HfS2 (R-3m, rhombohedral) | r²SCAN+rVV10 | computed smallest direct gap 2.219 eV
Ge2S3Se (Pm, monoclinic) | LDA (remark: doubtful: the gap is so narrow that the bands may be crossed or inverted) | computed smallest direct gap 0.231 eV
B2NP (I-42d, tetragonal), uniaxial strain ε = -1% along [100] | M06-SX | computed smallest direct gap 3.378 eV
CaSnTe2 (P4/mmm, tetragonal) | ωB97X | computed smallest direct gap 4.067 eV